Calculated properties

## Zn₃CuPd₁₂ (P4/mmm, no. 123)
DFT-r2SCAN results
permittivity at 633 nm (ε1): -10
permittivity at 633 nm (ε2): 17

## InIrNb (P-62m, no. 189)
DFT-r2SCAN results
permittivity at 633 nm (ε1): 14
permittivity at 633 nm (ε2): 33

## Fe₄ZrSb (F-43m, no. 216)
DFT-r2SCAN results
permittivity at 633 nm (ε1): 7.5
permittivity at 633 nm (ε2): 30

## Ca2Au7Ge2 (C2/m)
DFT-r2SCAN results
permittivity at 633 nm (ε1): -11
permittivity at 633 nm (ε2): 16

## BiPd₉Ti₂ (P4/mmm, no. 123)
DFT-r2SCAN results
permittivity at 633 nm (ε1): 4.5
permittivity at 633 nm (ε2): 42

## Zn₃Ni (Pm-3m, no. 221)
DFT-r2SCAN results
permittivity at 633 nm (ε1): 1.4
permittivity at 633 nm (ε2): 13

## PdMg₃Y₃Ge₂ (P-62m, no. 189)
DFT-r2SCAN results
permittivity at 633 nm (ε1): 6.1
permittivity at 633 nm (ε2): 19

## HgRu₂Lu₃ (P4/mmm, no. 123)
DFT-r2SCAN results
permittivity at 633 nm (ε1): -0.16
permittivity at 633 nm (ε2): 13